Computed values

Within r²SCAN+rVV10, TlAg3Te2 (C2/m) is found to have a total magnetic moment per formula unit of 0.00 μB. Os2Si (Pnma) was studied in DFT (r2SCAN), where its total magnetic moment per formula unit equals 0.00 μB. CrGe2Se3 (Immm) was studied in DFT (LDA) (remark: another spin order may be lower), where its total magnetic moment per formula unit equals 4.00 μB. RbY2BiTe2 (P-3m1) was studied in r²SCAN+rVV10, where its total magnetic moment per formula unit equals 0.00 μB. Within DFT (r2SCAN), HfTi5N4 (C2/m) is found to have a total magnetic moment per formula unit of 0.00 μB. Within DFT (PBEsol), La4Au (I4/m) is found to have a total magnetic moment per formula unit of 0.00 μB. ZrAu2 (I4/mmm) was studied in r²SCAN+D4 (remark: in its own antiferromagnetic order), where its total magnetic moment per formula unit equals 0.00 μB. Within DFT (r2SCAN), Ti2Si3As (I-4m2) is found to have a total magnetic moment per formula unit of 0.00 μB. Within TASK, CoCu (R-3m) (remark: other calculations of this phase find no net moment) is found to have a total magnetic moment per formula unit of 1.81 μB. Within r²SCAN+rVV10, chromic fluoride (CrF3) (R-3c) is found to have a total magnetic moment per formula unit of 0.00 μB. Within r²SCAN+rVV10, β-hafnium nitride bromide is found to have a total magnetic moment per formula unit of 0.00 μB. Within DFT (r2SCAN), Gd4Cr4SiO20 (I4_1/a) (remark: the magnetic order is undecided) is found to have a total magnetic moment per formula unit of 0.00 μB. Within TM, CrAs2Se6 (R3) (remark: another spin order may be lower) is found to have a total magnetic moment per formula unit of 2.04 μB. Within r²SCAN+rVV10, Ca2CdO3 (C2/m) is found to have a total magnetic moment per formula unit of 0.00 μB. Ni2MoSe5 (P3m1) was studied in r²SCAN+rVV10 (remark: the magnetic order is undecided), where its total magnetic moment per formula unit equals 0.07 μB. inverse Heusler Mn2CoAl was studied in DFT (r2SCAN), where its total magnetic moment per formula unit equals 7.81 μB.